Calculated properties

Formula & Space group & Theory & Remark & Unit cell volume [Å³] & Number of atoms in the cell \\
\hline
K2CdZrO4 & I-4 & MACE-MPA-0 (machine-learned potential) & doubtful: it relaxed to a cell whose proportions differ from the given one's by over 8% & 319.2 & 16 \\